Simulation summary

Rh3Pt5 (space group Cmmm, No. 65); r²SCAN; computed band gap including spin-orbit coupling 0.00 eV
SnP (space group P4/mmm, No. 123); HSE; computed band gap including spin-orbit coupling 0.00 eV